Computed values

La2Zn6In [P-3m1, #164] by r²SCAN -> electrons per atom (filled shells, La 5d) 2.8, band centre from the Fermi level (filled shells, La 5d) -2.04 eV, electrons per atom (filled shells, La 4f) 0.2, band centre from the Fermi level (filled shells, La 4f) -1.30 eV, electrons per atom (filled shells, Zn 3d) 10, band centre from the Fermi level (filled shells, Zn 3d) -7.45 eV
La2Rh2Sn(101) slab [C2/c, #15] by r²SCAN -> surface energy 0.93 J/m2
monoclinic barium bismuthate [C2/m, #12], holes by HSE06+SOC -> Seebeck coefficient at 900 K (doping 1e+18 per cm³) -51 μV/K, Seebeck coefficient at 900 K (doping 1e+19 per cm³) 358 μV/K, Seebeck coefficient at 900 K (doping 1e+20 per cm³) 324 μV/K, Seebeck coefficient at 900 K (doping 1e+21 per cm³) 128 μV/K
ordered GaSb0.5P0.5 [I-42d, #122], Sb-on-Ga antisite defect (Sb_Ga) by r²SCAN with HSE06 band edges (remark: further charges may be stable) -> zero phonon line (electron capture at charge +1) 0.82 eV, relaxation energy (electron capture at charge +1) 0.22 eV, mean phonon energy (electron capture at charge +1) 27 meV, classical barrier to nonradiative capture (electron capture at charge +1) 0.41 eV, emission peak if radiative (electron capture at charge +1) 0.60 eV, emission width at 300 K (electron capture at charge +1) 0.26 eV